formula; symmetry; functional; bulk modulus B [GPa]
SrPbScBiO₆; R3, rhombohedral; PBEsol; 124
Ga₄In₂As₅Sb; P3m1, trigonal; PBEsol; 59
Co3NiCu2In2; Fmmm; PET-OMat-S (machine-learned potential); 132
VWCoIr; Pmmm, orthorhombic; r²SCAN; 272